| compound | symmetry | system | theory | remark | result |
|---|---|---|---|---|---|
| Sr2Mo0.25Ru0.75O4 | No. 139 | chemically disordered alloy | r2SCAN+U | One of its two starts of the spins gave no result, and may have been far lower, so its energies are only upper limits | average nearest-neighbor distance d(Mo–O) 1.97 Å; average nearest-neighbor distance d(Ru–O) 2.00 Å |
| triclinic C10H10N8Ni | No. 2 | - | HSE | - | computed E_g^dir 3.58 eV |